Calculated properties

formula & symmetry & functional & result \\
\hline
IrCu$_3$H$_6$ (iridium copper hydride) & P6$_3$22, No. 182 & r²SCAN & unit cell volume (20 atoms) 193.4 Å³ \\
Cr-Sn-Bi compound Cr$_2$SnBi$_4$ & P$\bar{3}$m1, No. 164 & r2SCAN+rVV10 & unit cell volume 2204 Å³; number of atoms in the cell 77 \\
SrSn$_2$S$_3$ (strontium tin sulfide) & P2$_1$/c, No. 14 & r2SCAN+rVV10 & unit cell volume (Z = 4) 620.9 Å³ \\
Al$_{39}$HfN$_{40}$ (aluminum hafnium nitride) & Cm, No. 8 & r²SCAN & unit cell volume 1683 Å³; number of atoms in the cell 160 \\
ordered In$_{0.75}$Ga$_{0.25}$Se & R3m, No. 160 & rev-vdW-DF2 & unit cell volume (hexagonal axes, 24 atoms) 686.1 Å³ \\
Zr-Ga compound Zr$_2$Ga & I4/mcm, No. 140 & r²SCAN & unit cell volume 244.3 Å³; number of atoms in the cell 12; volume per atom 20.36 Å³ \\
Ge$_3$S$_2$Se & I4/mmm, No. 139 & TPSS & unit cell volume 250.5 Å³; number of atoms in the cell 12 \\
La$_2$YIrO$_7$ (lanthanum yttrium iridium oxide) & Ama2, No. 40 & PBEsol & unit cell volume (44 atoms) 599.5 Å³; volume per atom 13.62 Å³ \\